Simulation summary

formula; space group; functional; result
Na2MnNpCl8; P2/m; r²SCAN+U+rVV10; total spin moment per formula unit 8.00 μB
1T-TiSeS; -; r²SCAN+rVV10; magnetic moment 0.00 μB per formula unit